Within DD-RSH-CAM, substitutional Mo on the vanadium site (Mo_V) in scheelite-type VLuO4 (remark: further charges may be stable) is found to have a charge-state transition level (1+/0) referenced to the VBM of 3.81 eV and a charge-state transition level (1+/0) under the CBM of 1.56 eV. In4La3Si (space group I4/mcm) was studied in r²SCAN, where its formation energy per atom equals -0.67 eV/atom. Zn2Hg2CdTe5 (space group I-4m2) was studied in r²SCAN, where its softest optical mode frequency at q = 0 (negative if unstable) equals 20.66 cm⁻¹. TiGe5 (space group P63/mmc) was studied in r²SCAN, where its calculated bandgap equals 0.00 eV. ZnMg6CaO8 (space group P4/mmm) (T/K = 600) was studied in r²SCAN, where its phonon thermal conductivity along the a axis equals 5.2 W/m·K, its lattice contribution to the b-axis thermal conductivity equals 5.2 W/m·K and its κph ∥ c equals 3.9 W/m·K. C12H8N2O4S3 (space group P21212) was studied in r2SCAN+rVV10, where its ⟨q_Bader⟩(C) equals 0.03 e, its ⟨q_Bader⟩(H) equals 0.10 e, its ⟨q_Bader⟩(O) equals -0.50 e, its ⟨q_Bader⟩(N) equals 0.31 e and its ⟨q_Bader⟩(S) equals 0.09 e. Within r²SCAN, cubic Laves phase Al2La is found to have a cell volume per atom of 22.4 Å3/atom. Within r²SCAN, W3Mn2B4 (space group Imm2) is found to have a volumetric mass density of 12.58 g/cc, a decomposition energy (negative if stable) of 85 meV/atom, an atomization energy per atom of 6.47 eV/atom and a N(EF) of 0.31 per eV per atom.